We ran DFT (PBEsol) on ZrNbWAl₉ (space group No. 42) (remark: doubtful) and found that its resistivity at 300 K is 42.2 μΩ cm. When V₃AlC₂ (space group No. 194) is calculated with DFT (r2SCAN), the resistivity at 300 K is 23.0 μΩ cm. We ran DFT (PBEsol) on GdMnSi (space group No. 129) and found that its resistivity at 300 K is 98.0 μΩ cm. When HoCu₄Ag (space group No. 216) is calculated with DFT (r2SCAN), the resistivity at 300 K is 28.0 μΩ cm. When CaNi2Si2 (space group I4/mmm) is calculated with DFT (r2SCAN), the resistivity at 300 K is 13.0 μΩ cm. We ran PBEsol + SOC on YAu (space group No. 63) and found that its resistivity at 300 K is 32.0 μΩ cm. We ran DFT (PBEsol) on Zr2ZnN (space group R-3m) and found that its resistivity at 300 K is 43.0 μΩ cm. When NiAg₃ (space group No. 123) is calculated with DFT (PBEsol), the resistivity at 300 K is 4.3 μΩ cm. When HfGeSe (space group P4/nmm) is calculated with DFT (r2SCAN), the resistivity at 300 K is 20.0 μΩ cm. When Ca₂Pd₂Ge (space group No. 43) is calculated with DFT (PBEsol), the resistivity at 300 K is 58.2 μΩ cm. We ran DFT (r2SCAN) on ScAg₄ (space group No. 87) and found that its resistivity at 300 K is 9.8 μΩ cm. We ran DFT (r2SCAN) on YRhSi (space group No. 62) and found that its resistivity at 300 K is 52.0 μΩ cm.